Within revTPSS, cubic SrSiO3 (strontium metasilicate) in Pm-3m, #221 is found to have a volume of the conventional unit cell of 49.52 Å³ and a number of formula units Z of 1.
trigonal Hf2Se3S in P-3m1, #164 was studied in PBE+D3(BJ), where its volume of the conventional unit cell (12 atoms) equals 283.1 Å³.